Calculated properties

Br16Ti7 (P2_1/c) by r2SCAN+U+rVV10 => elastic stiffness C46 -1.7 GPa